Simulation summary

NpAs2 (P4/nmm, #129); DFT-r2SCAN; states at the Fermi level per eV per atom of its element (Np 6d) 0.072; states at the Fermi level per eV per atom of its element (Np 5f) 0.60; states at the Fermi level per eV per atom of its element (As 4s) 0.017; states at the Fermi level per eV per atom of its element (As 4p) 0.23
CoRhIr2 (I4/mmm, #139); DFT-r2SCAN; states at the Fermi level per eV per atom of its element (Co 3d) 0.75; states at the Fermi level per eV per atom of its element (Rh 4d) 0.41; states at the Fermi level per eV per atom of its element (Ir 5d) 0.69
ScRuPtIn (F-43m, #216); DFT-r2SCAN; states at the Fermi level per eV per atom of its element (Sc 3d) 0.12; states at the Fermi level per eV per atom of its element (Ru 4d) 0.23; states at the Fermi level per eV per atom of its element (Pt 5d) 0.079; states at the Fermi level per eV per atom of its element (In 5s) 0.002; states at the Fermi level per eV per atom of its element (In 5p) 0.086
Ti2VC2 (Cmcm, #63); DFT-r2SCAN; states at the Fermi level per eV per atom of its element (Ti 3d) 0.77; states at the Fermi level per eV per atom of its element (V 3d) 0.75; states at the Fermi level per eV per atom of its element (C 2p) 0.076
Ni3RhGa4 (I4/mmm, #139); DFT-r2SCAN; states at the Fermi level per eV per atom of its element (Ni 3d) 0.60; states at the Fermi level per eV per atom of its element (Rh 4d) 0.56; states at the Fermi level per eV per atom of its element (Ga 4s) 0.046; states at the Fermi level per eV per atom of its element (Ga 4p) 0.23
FeCl3F4 (P-1, #2); r2SCAN+U+rVV10; states at the Fermi level per eV per atom of its element (Fe 3d) 0.070; states at the Fermi level per eV per atom of its element (Cl 3p) 0.55; states at the Fermi level per eV per atom of its element (F 2p) 0.096
ZrCoGe (P-62m, #189); DFT-r2SCAN; states at the Fermi level per eV per atom of its element (Zr 4d) 0.33; states at the Fermi level per eV per atom of its element (Co 3d) 0.56; states at the Fermi level per eV per atom of its element (Ge 4s) 0.020; states at the Fermi level per eV per atom of its element (Ge 4p) 0.14
Zr9Al4O3 (P6_3/mmc, #194); DFT-r2SCAN; states at the Fermi level per eV per atom of its element (Zr 4d) 0.99; states at the Fermi level per eV per atom of its element (Al 3p) 0.22; states at the Fermi level per eV per atom of its element (O 2p) 0.087
ScIn2Sn (P4/mmm, #123); DFT-r2SCAN; states at the Fermi level per eV per atom of its element (Sc 3d) 0.67; states at the Fermi level per eV per atom of its element (In 5s) 0.087; states at the Fermi level per eV per atom of its element (In 5p) 0.27; states at the Fermi level per eV per atom of its element (Sn 5s) 0.091; states at the Fermi level per eV per atom of its element (Sn 5p) 0.24
LaScB12 (P4/mmm, #123); DFT-r2SCAN; states at the Fermi level per eV per atom of its element (La 5d) 0.28; states at the Fermi level per eV per atom of its element (La 4f) 0.12; states at the Fermi level per eV per atom of its element (Sc 3d) 0.88; states at the Fermi level per eV per atom of its element (B 2p) 0.055
Cu2IrO5 (C2/c); DFT-r2SCAN; states at the Fermi level per eV per atom of its element (Cu 3d) 0.47; states at the Fermi level per eV per atom of its element (Ir 5d) 0.78; states at the Fermi level per eV per atom of its element (O 2p) 0.29
Ba4Pd3Ga (Pmm2); DFT-r2SCAN; states at the Fermi level per eV per atom of its element (Ba 5d) 0.54; states at the Fermi level per eV per atom of its element (Pd 4d) 0.13; states at the Fermi level per eV per atom of its element (Ga 4s) 0.021; states at the Fermi level per eV per atom of its element (Ga 4p) 1.16